- CdMgTe2 [P3m1]: DFT-r2SCAN cell volume (4 atoms) 138.0 Å³
- ordered SnS0.5Se1.5 [Pmn21, #31]: PET-OMAD-S+D3(BJ) (machine-learned potential) volume of the conventional unit cell 278.2 Å³, number of atoms in the cell 12